DFT results

formula	space group	case	experimental value	method	result
ScAl₂N₃	I-4m2, tetragonal	-	-	PBEsol	lowest q = 0 optical phonon frequency ν_opt (minus sign if imaginary) 206.8 cm⁻¹; relative permittivity εr (electronic contribution, averaged over directions) 5.564; orientation-averaged phonon thermal conductivity at 300 K 90.47 W/m·K; κL (⊥ c, 300 K) 112.3 W/m·K; directionally averaged lattice thermal conductivity at 300 K without isotope scattering 90.54 W/m·K; mean long-wavelength refractive index 2.359
TaW3	Cmmm	-	-	r2SCAN	lowest q = 0 optical phonon frequency ν_opt (minus sign if imaginary) 96.40 cm⁻¹
MgHgSe₂	P3m1, trigonal	-	-	PBEsol	lowest q = 0 optical phonon frequency ν_opt (minus sign if imaginary) 31.43 cm⁻¹; orientation-averaged phonon thermal conductivity at 300 K 2.069 W/m·K; κL (⊥ c, 300 K) 2.378 W/m·K; lattice thermal conductivity in the c direction at 300 K 1.451 W/m·K; directionally averaged lattice thermal conductivity at 300 K without isotope scattering 2.093 W/m·K
NaGa₄	I4/mmm, tetragonal	-2.4% biaxial strain in the (001) plane	-	MACE-MPA-0 (machine-learned potential)	lowest q = 0 optical phonon frequency ν_opt (minus sign if imaginary) 46.80 cm⁻¹
tetragonal Pt₂Si	-	-	-	r2SCAN	lowest q = 0 optical phonon frequency ν_opt (minus sign if imaginary) 137.2 cm⁻¹
cubic Ag2O	Pn-3m	at 12 GPa	-	PBEsol	lowest q = 0 optical phonon frequency ν_opt (minus sign if imaginary) 39.18 cm⁻¹
griceite (LiF)	-	+1% uniaxial strain along [001]	unstrained LiF (Fm-3m): thermal conductivity 0.113 W/(cm K), or 11.3 W/(m K) (single crystal, at 273 or 293 K), thermal conductivity 0.1 W/(cm K) (273 K, lattice part, isotopically pure 7Li); unstrained LiF (cubic, Fm-3m): thermal conductivity 11.3 W/(m K)	PBEsol	lowest q = 0 optical phonon frequency ν_opt (minus sign if imaginary) 284.7 cm⁻¹; orientation-averaged phonon thermal conductivity at 300 K 13.14 W/m·K; κL (⊥ c, 300 K) 13.44 W/m·K; lattice thermal conductivity in the c direction at 300 K 12.54 W/m·K; directionally averaged lattice thermal conductivity at 300 K without isotope scattering 13.22 W/m·K
TaWC	P3m1, trigonal	-	-	r2SCAN	lowest q = 0 optical phonon frequency ν_opt (minus sign if imaginary) 137.8 cm⁻¹; phonon-limited basal-plane resistivity at 300 K 13.23 μΩ-cm; phonon-limited electrical resistivity ρc at 300 K 10.09 μΩ-cm; electron-phonon coupling parameter 0.375; average distance an electron travels between collisions at 300 K 9.563 nm
vacancy-ordered double perovskite Cs₂TiCl₆	-	-0.8% biaxial strain in the (001) plane	-	PBEsol	lowest q = 0 optical phonon frequency ν_opt (minus sign if imaginary) 49.29 cm⁻¹
Mg₂GeSiO₆	R3, rhombohedral	-	-	MACE-MPA-0 (machine-learned potential)	lowest q = 0 optical phonon frequency ν_opt (minus sign if imaginary) 228.0 cm⁻¹
ScPt2In	Fm-3m	-	-	PBEsol	lowest q = 0 optical phonon frequency ν_opt (minus sign if imaginary) 65.67 cm⁻¹
VGeSi	I4mm, tetragonal	-	-	PET-OMAD-S (machine-learned potential)	lowest q = 0 optical phonon frequency ν_opt (minus sign if imaginary) 219.3 cm⁻¹
LiPtAl2	Fm-3m	on the lattice of LiPtGa2	-	LDA	lowest q = 0 optical phonon frequency ν_opt (minus sign if imaginary) 188.9 cm⁻¹
TiSiO₄	F-43m, cubic	-	-	PET-OMAD-S (machine-learned potential)	lowest q = 0 optical phonon frequency ν_opt (minus sign if imaginary) 29.23 cm⁻¹
rock-salt LaS	Fm-3m	-2.4% biaxial strain in the (001) plane, other dimensions held	-	PBE	lowest q = 0 optical phonon frequency ν_opt (minus sign if imaginary) 250.8 cm⁻¹
ZnGeN2	R3m	-	-	LDA	lowest q = 0 optical phonon frequency ν_opt (minus sign if imaginary) 120.6 cm⁻¹
Sn₄S₅Se₃	Pm, monoclinic	-	-	PET-OMAD-S+D3(BJ) (machine-learned potential)	lowest q = 0 optical phonon frequency ν_opt (minus sign if imaginary) 43.14 cm⁻¹
spinel Y2CdS4	Fd-3m	at 1.5 GPa	-	r²SCAN+D3(BJ)-ATM	lowest q = 0 optical phonon frequency ν_opt (minus sign if imaginary) 55.87 cm⁻¹; relative permittivity εr (electronic contribution, averaged over directions) 5.591; mean long-wavelength refractive index 2.365; birefringence (ne − no) 0.000
TiMoC	I4₁md, tetragonal	-	-	r2SCAN	lowest q = 0 optical phonon frequency ν_opt (minus sign if imaginary) 174.0 cm⁻¹
TiAgCuW	P4mm, tetragonal	-	-	MACE-MPA-0 (machine-learned potential)	lowest q = 0 optical phonon frequency ν_opt (minus sign if imaginary) 64.04 cm⁻¹
hcp Ag	P63/mmc	+3% uniaxial strain along [1-100]	unstrained Ag (Fm-3m): electron–phonon coupling constant 0.11 (tunnelling)	r2SCAN	lowest q = 0 optical phonon frequency ν_opt (minus sign if imaginary) 65.59 cm⁻¹; electron-phonon coupling parameter 0.160; average distance an electron travels between collisions at 300 K 42.24 nm
clausthalite (PbSe)	-	-2.4% biaxial strain in the (001) plane	-	GFN1-xTB (tight binding)	lowest q = 0 optical phonon frequency ν_opt (minus sign if imaginary) -57.89 cm⁻¹
α-Ti	-	+1.6% biaxial strain in the (0001) plane	-	r2SCAN	lowest q = 0 optical phonon frequency ν_opt (minus sign if imaginary) 151.8 cm⁻¹
cubic SrF₂	-	-	-	PBEsol+D3	lowest q = 0 optical phonon frequency ν_opt (minus sign if imaginary) 226.5 cm⁻¹